In experiments on BiFeO3 (R3c), the ordered moment is 3.75 μB (R3c, for Fe). Calculations on rhombohedral bismuth ferrite with DFT-LDA yield a spin moment of Fe of 3.18 μB.

With vdW-DF2, we obtain for tetragonal Fe2Ge3 (space group #116) a spin moment of Fe of 1.17 μB.